formula & space group & theory & formation energy relative to the convex hull [meV/atom] & cohesion energy [eV atom⁻¹] & density of states at the Fermi level [per eV per atom] & Sommerfeld constant without mass enhancement [mJ/(mol K²)] & crystallographic density D$_x$ [g cm⁻³] \\
\hline
V$_8$Ga & Fmmm & r²SCAN & 41 & 4.56 & 1.01 & 21.42 & 6.47 \\